Simulation summary

GdAlO₃(110) (Pnma) covered by Mg(10-10) (P6₃/mmc) by r2SCAN+rVV10 → shortest distance across 2.03 Å, interface dipole 0.929 eV
MoS₂(0001) (P6₃/mmc) covered by Cs(111) (Im-3m) by r2SCAN+rVV10 → shortest distance across 3.32 Å, interface dipole -2.62 eV
I41md NbAs(001) on P6422 TaSi2(0001) by r2SCAN+rVV10 → shortest distance across 2.58 Å
MgAl₂Se₄(0001) (R-3m) covered by CoAl(111) (Pm-3m) by r2SCAN+rVV10 → shortest distance across 2.31 Å, interface dipole 0.728 eV